According to rMS-RPBEl, Cu3 Fe2 Ni3 Pt2 (space group Pm) (remark: another spin order may be lower) has a magnetic moment of 7.69 μB/formula unit.

At the r2SCAN meta-GGA level, Ni3Cu3Te (space group P3) (remark: the magnetic order is undecided) shows a magnetic moment of 0.00 μB/formula unit.

According to r2SCAN meta-GGA, Pd2 Pt3 V1 (space group P2_1/m) has a magnetic moment of 0.00 μB/formula unit.

At the DFT (PBEsol) level, Mn5CH3 (space group Cmcm) shows a magnetic moment of 0.00 μB/formula unit.

According to r2SCAN meta-GGA, Cr2 K2 S6 U1 (space group C2/m) has a magnetic moment of 8.00 μB/formula unit.

According to r2SCAN meta-GGA, Li15Ni2Co15C64O64 (space group R3m) has a magnetic moment of 0.00 μB/formula unit.

At the r2SCAN+rVV10 level, AlTeBr (space group Pca21) shows a magnetic moment of 0.00 μB/formula unit.

At the r2SCAN+rVV10 level, Cu2ZnSiSe4 (space group Pc) shows a magnetic moment of 0.00 μB/formula unit.

According to r2SCAN meta-GGA, B3 Hf2 Tl1 (space group P-6m2) has a magnetic moment of 0.00 μB/formula unit.

At the r2SCAN+rVV10 level, Al1 Br4 Rb1 (space group Pnma) shows a magnetic moment of 0.00 μB/formula unit.

At the r2SCAN meta-GGA level, Ta3S4 (space group P-3m1) shows a magnetic moment of 0.00 μB/formula unit.

According to r2SCAN+U, Ca1 Ni1 O5 Y2 (space group Pnma) has a magnetic moment of 0.00 μB/formula unit.

At the rVV10+SOC level, Br1 Er1 S1 (space group Pmmn) (remark: another spin order may be lower) shows a magnetic moment of 2.87 μB/formula unit.

At the r2SCAN meta-GGA level, CoMn (space group P4/mmm) (remark: other calculations of this phase find no net moment) shows a magnetic moment of 1.45 μB/formula unit.

At the r2SCAN+rVV10 level, Sb5 Sc1 U3 (space group P6_3/mcm) shows a magnetic moment of 7.61 μB/formula unit.

At the r2SCAN meta-GGA level, Y2ScCrS6 (space group P21/c) shows a magnetic moment of 0.00 μB/formula unit.